InPt (P6_3/mmc, No. 194), (10-10) face / the study of adsorption in HSE06+D4 (starting from r2SCAN's structures) / ΔE_H* (HSE06+D4): -0.49 eV / ΔE_S* (HSE06+D4): -0.18 eV / difference in adsorption energies ΔE_ads(H) − ΔE_ads(S) from D4-corrected HSE06: -0.31 eV